First-principles data

Formula; Symmetry; Theory; Result
Ag4Sn; R-3m; LDA; "unit cell volume (hexagonal axes) 265.0 Å³; number of formula units Z 3"
Y2Ni4GeP3; P4mm; r²SCAN; unit-cell volume (10 atoms) 143.9 Å³
Sc7Ta8N16; R-3m; r²SCAN; volume of the conventional unit cell (hexagonal axes, Z = 3) 1033 Å³
NaBaSF; P4/nmm; r²SCAN; "cell volume 180.5 Å³; number of atoms in the cell 8"
CaRu2SiGe; I4mm; HSE06; "unit-cell volume (Z = 2) 173.3 Å³; volume per atom 17.33 Å³"
Hf2Ti3O10; C2/m; MACE-MPA-0 (machine-learned potential); "unit cell volume 300.6 Å³; number of formula units Z 2"
Cs2CeSe2Cl2; I4/mmm; r2SCAN+rVV10; "conventional cell volume 532.0 Å³; number of atoms in the cell 14"
MgCd3Se4; P-43m; PET-OMAD-S (machine-learned potential); unit cell volume (8 atoms) 221.1 Å³
Cd4Pb2Se3STe2; C2; r²SCAN; "unit cell volume 807.4 Å³; number of formula units Z 2"
Lu2TaNbO8; Immm; r²SCAN; "unit cell volume 308.4 Å³; number of formula units Z 2; volume per atom 12.85 Å³"
NaSi2N3; Cmc21; CHGNet 0.3.0 (machine-learned potential); cell volume V (24 atoms) 259.6 Å³
Cu2ScGaO4; P-3m1; r²SCAN; "unit cell volume 94.45 Å³; number of atoms in the cell 8"
C3H3IN2O3; P21/m; r2SCAN+D3(BJ); "unit cell volume 310.5 Å³; number of atoms in the cell 24; volume per atom 12.94 Å³"
Mn4AsCl5; Imma; r2SCAN+U+rVV10; conventional cell volume (40 atoms) 1321 Å³
CuAgHgI4; I-4; rVV10; "conventional cell volume (Z = 2) 497.2 Å³; volume per atom 35.52 Å³"
AgAl5Te8; P-42m; r2SCAN+rVV10; unit cell volume (Z = 1) 436.4 Å³
Mo3S4Se2; Cm; HSE06+D3; unit cell volume (Z = 2) 332.2 Å³
Na2ZnSnSe4; I-42m; r²SCAN; "unit cell volume 456.9 Å³; number of formula units Z 2"
FePd; R-3m; r²SCAN; "unit cell volume (hexagonal axes) 82.59 Å³; number of atoms in the cell 6"
PtCoNiAl; P4mm; PBEsol; "cell volume 48.57 Å³; number of atoms in the cell 4"
high-temperature LaIr2Si2; -; PET-OMat-S (machine-learned potential); cell volume V (Z = 2) 177.9 Å³
La2PdO5; I4/m; r²SCAN; "unit cell volume 482.2 Å³; number of atoms in the cell 32"
Hg2GeSiP4; I-4; r²SCAN; "cell volume (16 atoms) 348.2 Å³; volume per atom 21.76 Å³"
Cd4Zn2Se3STe2; Cm; Stillinger-Weber (force field); "unit cell volume 652.5 Å³; number of formula units Z 2"